Task: estimate the DFT (r2SCAN) result for tetragonal Hf3Mg5 (P4/mmm).
Answer: interband ε_2 at 3 eV 6.8 and interband ε_2 at 5 eV 3.4

Q: What does r²SCAN+rVV10 give for monoclinic SnY4Sb2Se (P2/m)?
A: The interband ε_2 at 3 eV is 9.5 and the interband ε_2 at 5 eV is 8.8.

Q: What does DFT (r2SCAN) give for MgNiIr4Ga2 (P4/mmm)?
A: The interband ε_2 at 3 eV is 16 and the interband ε_2 at 5 eV is 7.0.

Task: estimate the DFT (r2SCAN) result for tetragonal AuPt9Mg2 (P4/mmm).
Answer: interband ε_2 at 3 eV 11 and interband ε_2 at 5 eV 4.7